Computed values

Calculations on Sr5YSe6 (C2/m) with r2SCAN+rVV10 yield a nearest neighbours (Y–Se) of 2.94 Å and a nearest neighbours (Sr–Se) of 3.06 Å.